Calculated properties

crystal  symmetry  theory  density [g/cm³]  energy above competing phases [meV/atom]  cohesive energy [eV/atom]
Br12 Cs4 Ge3  R-3m, rhombohedral  r2SCAN+rVV10  4.43  -8  3.02